First-principles data

CuGeAsTe (R3m, No. 160); HSE; unit cell volume (hexagonal axes): 295.3 Å³; number of atoms in the cell: 12; volume per atom: 24.61 Å³
MoPdGe (P4/nmm, No. 129); r²SCAN; cell volume: 95.30 Å³; number of formula units Z: 2
NaAg$_{3}$Sr$_{2}$S$_{4}$ (Cm, No. 8); GGA-PBEsol; conventional cell volume: 435.6 Å³; number of atoms in the cell: 20; volume per atom: 21.78 Å³
WReS$_{4}$ (P$\bar{6}$m2, No. 187); PBE+D3(BJ); volume of the unit cell (Z = 1): 102.7 Å³
In4GaAsSb4 (R-3m); DFT-LDA; unit cell volume (hexagonal axes): 754.0 Å³; number of atoms in the cell: 30
Cs$_{2}$LiMnH$_{6}$ (P$\bar{3}$m1, No. 164); r2SCAN+rVV10; cell volume V (Z = 1): 158.4 Å³
Pd2AlPb (P21/c); r²SCAN; unit cell volume (Z = 4): 293.5 Å³
Li$_{2}$MgGe$_{3}$ (Cmcm, No. 63); r2SCAN+rVV10; unit cell volume (24 atoms): 443.3 Å³; volume per atom: 18.47 Å³
Mn(NO$_{3}$)$_{2}$ (Pa$\bar{3}$, No. 205); r2SCAN+U; unit cell volume (36 atoms): 450.0 Å³
ZrTaCSn (P6$_{3}$mc, No. 186); MACE-MPA-0 (machine-learned potential); volume of the conventional unit cell (Z = 2): 135.4 Å³; volume per atom: 16.92 Å³
Al$_{2}$SbAs (P3m1, No. 156); GGA-PBE; volume of the unit cell: 106.9 Å³; number of formula units Z: 1
antifluorite Li$_{2}$Te; MACE-MPA-0 (machine-learned potential); cell volume V: 276.6 Å³; number of formula units Z: 4
MgNiFeSnSe4 (Pmmm); r2SCAN+rVV10; unit-cell volume (16 atoms): 349.8 Å³; volume per atom: 21.86 Å³
Cd5HgSTe5 (Pmm2); r²SCAN; cell volume: 401.8 Å³; number of formula units Z: 1; volume per atom: 33.48 Å³
BaBi$_{2}$F$_{8}$ (I222, No. 23); GGA-PBE; cell volume: 339.5 Å³; number of atoms in the cell: 22
Y$_{2}$NbSiN$_{5}$ (Ima2, No. 46); r²SCAN; unit cell volume (Z = 4): 451.4 Å³